Computed values

beta-tin tetraborate was studied in DFT-r2SCAN, where its mean longitudinal polar phonon equals 59 meV. MoIr$_5$ (Cmmm) was studied in DFT-r2SCAN, where its states at Fermi level with spin-orbit coupling equals 0.68 per eV per atom. BaLa$_2$O$_4$ (Fd$\bar{3}$m) was studied in DFT-HSE06, where its calculated least direct gap equals 4.86 eV, its density equals 5.56 g/cm³ and its energy above competing phases equals -2 meV/atom. LaPtCu$_2$ (R3m) was studied in DFT-r2SCAN, where its formation energy equals -0.54 eV/atom.